Computed values

Pt3Ni2Au (P4/mmm, No. 123), (110) face, slab thickness = 5.8 Å; PBEsol+DMFT; electronic heat capacity coefficient γ 60.00 mJ/(mol K²)
HfNb3Rh12 (Im-3m, No. 229); PBEsol+DMFT; electronic heat capacity coefficient γ 23.86 mJ/(mol K²)
PdNiInBi (P4mm, No. 99); PBEsol+DMFT; electronic heat capacity coefficient γ 5.964 mJ/(mol K²)
BaNiGe (P4/nmm); PBEsol+DMFT; electronic heat capacity coefficient γ 5.430 mJ/(mol K²)
WC-type MoN (P-6m2, No. 187), [1-100], [11-20] shear strain component = +2.25%; PBEsol+DMFT; electronic heat capacity coefficient γ 3.020 mJ/(mol K²)
SrCaNi2Zn (Imm2, No. 44); PBEsol+DMFT; electronic heat capacity coefficient γ 7.720 mJ/(mol K²)
orthorhombic NiGe; PBEsol+DMFT; electronic heat capacity coefficient γ 1.418 mJ/(mol K²)
Hf4FeIr3 (I4/mmm, No. 139); PBEsol+DMFT; electronic heat capacity coefficient γ 34.352 mJ/(mol K²)